DFT results

Compound	Symmetry	System	Method	Remark	Formation energy [eV/atom]
SnPd₅Se₂	I4/mmm, no. 139	-	r2SCAN	-	-0.42
MgV3Ru4	P4/mmm	-	r2SCAN	-	-0.35
CuCdGaTe3	Cm	-	LDA	doubtful: it includes the strain energy of another functional's geometry	-0.25
Ti₄CuSe₈	C2/m, no. 12	-	r²SCAN+rVV10	-	-1.20
HgCu₂GeTe₂S₂	Fmm2, no. 42	-	PET-OMat-S (machine-learned potential)	-	-0.17
Pd₃Ca₂As₂	C2/m, no. 12	-	r2SCAN	-	-0.87
MoNbS₃Se	Pm, no. 6	two-dimensional (2D) nanosheet, 1-layer-thick film	TM	doubtful: it includes the strain energy of another functional's geometry	-0.96
C10H7Cl2NO	P-1	-	r²SCAN+rVV10	-	-0.12